First-principles data

CrGaNbVO8 (space group Cm) by HLE17 (remark: another spin order may be lower) → total spin moment per formula unit 3.00 μB
nickel tin niobium oxide NiSnNb2O8 (space group C2/m) by PBE (remark: another spin order may be lower) → net moment per formula unit 2.00 μB